First-principles data

[MS2] Na2Li2PbSb2 (R-3m), (0001) surface, 8.4 Å film (remark: doubtful: it includes the strain energy of another functional's geometry): surface formation energy = 0.23 J m⁻²
[r²SCAN] ordered Mg2.5Zn0.5Pd (Pbam): calculated band gap Eg = 0.00 eV